compound & space group & theory & result \\
\hline
MnTiS₃ (manganese titanium sulfide) & R-3 & r2SCAN & ⟨V_Bader⟩(Mn) 10.9 Å^3; ⟨V_Bader⟩(Ti) 9.0 Å^3; ⟨V_Bader⟩(S) 24.2 Å^3 \\
Co5IrTe12 & C2/m & r²SCAN+rVV10 & ⟨V_Bader⟩(Co) 12.0 Å^3; ⟨V_Bader⟩(Ir) 19.8 Å^3; ⟨V_Bader⟩(Te) 28.5 Å^3 \\
Pd2GeSi & Pmn21 & r2SCAN & ⟨V_Bader⟩(Pd) 16.9 Å^3; ⟨V_Bader⟩(Ge) 15.1 Å^3; ⟨V_Bader⟩(Si) 12.9 Å^3 \\
ZnScInS₃ (zinc scandium indium sulfide) & Cmcm & r2SCAN & ⟨V_Bader⟩(Zn) 12.0 Å^3; ⟨V_Bader⟩(Sc) 10.2 Å^3; ⟨V_Bader⟩(In) 27.8 Å^3; ⟨V_Bader⟩(S) 28.0 Å^3 \\
Eu2ScNbO7 & Imma & r2SCAN & ⟨V_Bader⟩(Eu) 15.1 Å^3; ⟨V_Bader⟩(Sc) 8.4 Å^3; ⟨V_Bader⟩(Nb) 8.8 Å^3; ⟨V_Bader⟩(O) 13.6 Å^3 \\
Ba₂MnSbO₆ & I4/mmm & r²SCAN+U & ⟨V_Bader⟩(Ba) 21.0 Å^3; ⟨V_Bader⟩(Mn) 8.1 Å^3; ⟨V_Bader⟩(Sb) 8.8 Å^3; ⟨V_Bader⟩(O) 12.6 Å^3 \\
HfCu₈Au₃ intermetallic & R3m & r2SCAN & ⟨V_Bader⟩(Hf) 13.1 Å^3; ⟨V_Bader⟩(Cu) 11.6 Å^3; ⟨V_Bader⟩(Au) 19.2 Å^3 \\
Rb2PaF6 & P42/mnm & r2SCAN & ⟨V_Bader⟩(Rb) 27.1 Å^3; ⟨V_Bader⟩(Pa) 18.6 Å^3; ⟨V_Bader⟩(F) 19.2 Å^3 \\
KYHg₂F₈ (potassium yttrium mercury fluoride) & Pmmm & r2SCAN & ⟨V_Bader⟩(K) 16.7 Å^3; ⟨V_Bader⟩(Y) 12.1 Å^3; ⟨V_Bader⟩(Hg) 18.0 Å^3; ⟨V_Bader⟩(F) 13.9 Å^3 \\
SrPd₂ intermetallic & P6₃/mmc & r2SCAN & ⟨V_Bader⟩(Sr) 17.8 Å^3; ⟨V_Bader⟩(Pd) 21.5 Å^3 \\
Nb2Ga & P42/mnm & r2SCAN & ⟨V_Bader⟩(Nb) 16.7 Å^3; ⟨V_Bader⟩(Ga) 17.0 Å^3 \\
Tl₂HfI₄Br₂ & C2/m & r²SCAN+rVV10 & ⟨V_Bader⟩(Tl) 33.4 Å^3; ⟨V_Bader⟩(Hf) 13.3 Å^3; ⟨V_Bader⟩(I) 44.0 Å^3; ⟨V_Bader⟩(Br) 35.7 Å^3 \\
Sr2In7Ge & P-4m2 & r2SCAN & ⟨V_Bader⟩(Sr) 22.9 Å^3; ⟨V_Bader⟩(In) 30.2 Å^3; ⟨V_Bader⟩(Ge) 29.0 Å^3 \\
Sc₃TiRu₄ intermetallic & R-3m & r2SCAN & ⟨V_Bader⟩(Sc) 9.8 Å^3; ⟨V_Bader⟩(Ti) 9.8 Å^3; ⟨V_Bader⟩(Ru) 21.7 Å^3 \\
RbTbS2 & R-3m & r²SCAN+rVV10 & ⟨V_Bader⟩(Rb) 27.1 Å^3; ⟨V_Bader⟩(Tb) 16.3 Å^3; ⟨V_Bader⟩(S) 32.6 Å^3 \\
C₆H₂₀Cl₄N₄ & C2/m & r²SCAN+rVV10 & ⟨V_Bader⟩(C) 8.3 Å^3; ⟨V_Bader⟩(H) 3.7 Å^3; ⟨V_Bader⟩(N) 13.2 Å^3; ⟨V_Bader⟩(Cl) 32.6 Å^3 \\
GdThPd2 & Amm2 & r2SCAN & ⟨V_Bader⟩(Gd) 18.6 Å^3; ⟨V_Bader⟩(Th) 24.0 Å^3; ⟨V_Bader⟩(Pd) 26.1 Å^3 \\
SrMg2ZnSn & I4mm & r2SCAN & ⟨V_Bader⟩(Sr) 21.5 Å^3; ⟨V_Bader⟩(Mg) 9.6 Å^3; ⟨V_Bader⟩(Zn) 39.4 Å^3; ⟨V_Bader⟩(Sn) 49.1 Å^3 \\
C₁₀H₁₃N₃O₃ & P2₁ & r²SCAN+rVV10 & ⟨V_Bader⟩(C) 9.0 Å^3; ⟨V_Bader⟩(H) 5.8 Å^3; ⟨V_Bader⟩(O) 16.7 Å^3; ⟨V_Bader⟩(N) 10.5 Å^3 \\
La8CoRuPd2 & P2/m & r2SCAN & ⟨V_Bader⟩(La) 32.1 Å^3; ⟨V_Bader⟩(Co) 28.3 Å^3; ⟨V_Bader⟩(Ru) 34.4 Å^3; ⟨V_Bader⟩(Pd) 36.4 Å^3 \\
NaMoO₂(PO₄) & P2₁/c & r2SCAN & ⟨V_Bader⟩(Na) 9.2 Å^3; ⟨V_Bader⟩(Mo) 8.9 Å^3; ⟨V_Bader⟩(P) 2.7 Å^3; ⟨V_Bader⟩(O) 15.5 Å^3 \\
Pr2Ni12As7 & P-6 & r2SCAN & ⟨V_Bader⟩(Pr) 18.4 Å^3; ⟨V_Bader⟩(Ni) 11.7 Å^3; ⟨V_Bader⟩(As) 16.7 Å^3 \\
AgMgZnF₆ (silver magnesium zinc fluoride) & C2/c & r2SCAN & ⟨V_Bader⟩(Ag) 15.6 Å^3; ⟨V_Bader⟩(Mg) 4.4 Å^3; ⟨V_Bader⟩(Zn) 8.6 Å^3; ⟨V_Bader⟩(F) 13.9 Å^3 \\
ScPt2Al4 & Pnma & r2SCAN & ⟨V_Bader⟩(Sc) 11.7 Å^3; ⟨V_Bader⟩(Pt) 35.4 Å^3; ⟨V_Bader⟩(Al) 8.5 Å^3 \\